Simulation summary

1. C15 Co2Ti, +3% (110) biaxial strain: GGA-PBEsol density of states within about 0.2 eV of the Fermi level 1.482 states/eV per atom, energy relative to the unstrained cell 27.23 meV/atom, mean in-plane stress, positive in tension 11.59 GPa
2. WYO4 in Cmmm: HSE density of states within about 0.2 eV of the Fermi level 0.345 states/eV per atom, shear modulus (Hill average) 80.69 GPa, Young's modulus (Hill average) 213.2 GPa, Poisson's ratio (Hill average) 0.321, longitudinal speed of sound in a polycrystal 6.511 km/s, transverse speed of sound in a polycrystal 3.341 km/s
3. Cu2Ni3Ba in P6/mmm: AM05 density of states within about 0.2 eV of the Fermi level 0.863 states/eV per atom
4. ZnCa4 in I4/m: r²SCAN density of states within about 0.2 eV of the Fermi level 0.866 states/eV per atom
5. Al3Ir2RuSc3 in P-62m, -3.6% uniaxial deformation along [0001]: DFT-LDA density of states within about 0.2 eV of the Fermi level 0.760 states/eV per atom, energy relative to the unstrained cell 8.791 meV/atom, uniaxial stress, positive in tension -5.130 GPa
6. Ga3BN2P2 in P3m1: r²SCAN density of states within about 0.2 eV of the Fermi level 0.046 states/eV per atom
7. La2AlSi in Amm2, -4.5% biaxial strain in the (010) plane, other dimensions held: r²SCAN density of states within about 0.2 eV of the Fermi level 0.610 states/eV per atom, energy relative to the unstrained cell 50.15 meV/atom, mean in-plane stress, positive in tension -7.091 GPa
8. CuNi5P in P4/mmm: optPBE-vdW density of states within about 0.2 eV of the Fermi level 1.126 states/eV per atom
9. Cd2TaTi in P4/mmm: GGA-PBEsol density of states within about 0.2 eV of the Fermi level 0.915 states/eV per atom, mean Fermi velocity 3.658 10⁵ m/s, spin polarisation near the Fermi level -7.61 %, shear modulus (Hill average) 48.58 GPa, Young's modulus (Hill average) 127.8 GPa, elastic constant C11 194.4 GPa
10. V2Ni in Fmmm: HISS density of states within about 0.2 eV of the Fermi level 0.641 states/eV per atom, mean Fermi velocity 4.702 10⁵ m/s
11. In2Sc6O in Fm-3m: rev-vdW-DF2 density of states within about 0.2 eV of the Fermi level 1.097 states/eV per atom
12. Sn2Ge3C in P3m1, +2.4% (10-10) biaxial strain: GGA-PBEsol density of states within about 0.2 eV of the Fermi level 0.129 states/eV per atom, energy relative to the unstrained cell 11.41 meV/atom, mean in-plane stress, positive in tension 3.224 GPa
13. Al2CoRu2 in I4/mmm: PBEsol+SOC density of states within about 0.2 eV of the Fermi level 0.839 states/eV per atom, largest spin moment on one atom 1.891 μB, largest orbital moment on one atom, in size 0.100 μB
14. W4Mo5 in P-3m1: DFT-LDA density of states within about 0.2 eV of the Fermi level 0.541 states/eV per atom
15. NiRh2Ti3 in P-3m1, on the lattice of NiRh2Al3: r²SCAN density of states within about 0.2 eV of the Fermi level 0.999 states/eV per atom
16. FePtPd2 in P3m1, on the lattice of FeCoPd2: v2-sregTM density of states within about 0.2 eV of the Fermi level 0.875 states/eV per atom, mean Fermi velocity 3.761 10⁵ m/s, spin polarisation near the Fermi level 2.55 %, largest spin moment on one atom 2.883 μB
17. Co4Pd3Cu in Immm: r²SCAN density of states within about 0.2 eV of the Fermi level 0.715 states/eV per atom, spin polarisation near the Fermi level -67.79 %, largest spin moment on one atom 2.069 μB
18. GaCa2Si3 in Pmm2: mBEEF density of states within about 0.2 eV of the Fermi level 0.372 states/eV per atom
19. BaSr2Mg in P4/mmm: r²SCAN density of states within about 0.2 eV of the Fermi level 1.285 states/eV per atom, mean Fermi velocity 2.841 10⁵ m/s, Drude plasma energy (mean over directions) 2.842 eV, Drude plasma energy (in the basal plane) 2.774 eV, Drude plasma energy (along c) 2.974 eV, resistivity times mean free path, ρλ (mean over directions) 23.71 10⁻¹⁶ Ω m²
20. MoB4 in P63/mmc: DFT-LDA density of states within about 0.2 eV of the Fermi level 0.129 states/eV per atom
21. MgLaSn2 in P4/mmm: GGA-PBEsol density of states within about 0.2 eV of the Fermi level 0.575 states/eV per atom, shear modulus (Hill average) 32.74 GPa, Young's modulus (Hill average) 82.55 GPa, elastic constant C11 87.23 GPa, elastic constant C12 36.39 GPa, elastic constant C13 41.70 GPa
22. RhRuZrSc in P4mm: HSE (remark: doubtful) density of states within about 0.2 eV of the Fermi level 0.242 states/eV per atom, mean Fermi velocity 3.309 10⁵ m/s
23. MgAuSb in P63mc: OFR2 density of states within about 0.2 eV of the Fermi level 0.209 states/eV per atom
24. ordered Al0.5Ga0.5Te in P4/nmm, -1.5% (001) biaxial strain: r²SCAN+D3(BJ) (remark: doubtful: the k-mesh, or the interpolation on it, may be too coarse) density of states within about 0.2 eV of the Fermi level 0.424 states/eV per atom
25. FeCuCaGe2 in I-4m2, -2.4% (001) biaxial strain: GGA-PBEsol (remark: not the ground state) density of states within about 0.2 eV of the Fermi level 0.718 states/eV per atom, spin polarisation near the Fermi level -27.26 %, largest spin moment on one atom 1.878 μB, energy relative to the unstrained cell 6.527 meV/atom, mean in-plane stress, positive in tension -2.680 GPa
26. PtLiF6 in R-3: r²SCAN density of states within about 0.2 eV of the Fermi level 1.053 states/eV per atom
27. CoNi2Zn in I4/mmm, (100) surface, 3.5 Å film: r²SCAN+rVV10 density of states within about 0.2 eV of the Fermi level 1.061 states/eV per atom, spin polarisation near the Fermi level -67.44 %, largest spin moment on one atom 2.024 μB
28. CuZr in Pm-3m, +3% uniaxial strain along [111]: AM05 density of states within about 0.2 eV of the Fermi level 1.383 states/eV per atom, mean Fermi velocity 2.976 10⁵ m/s
29. AuTa in Cmme, external pressure of 5 GPa: SCAN+rVV10 density of states within about 0.2 eV of the Fermi level 0.639 states/eV per atom, mean Fermi velocity 5.195 10⁵ m/s
30. Cu2ZnSi2 in C2/m: DFT-LDA density of states within about 0.2 eV of the Fermi level 0.282 states/eV per atom
31. MoS2 in P63mc: r²SCAN density of states within about 0.2 eV of the Fermi level 0.388 states/eV per atom
32. Al5Cu2 in R-3m, +1.6% (0001) biaxial strain: SCAN+rVV10 density of states within about 0.2 eV of the Fermi level 0.345 states/eV per atom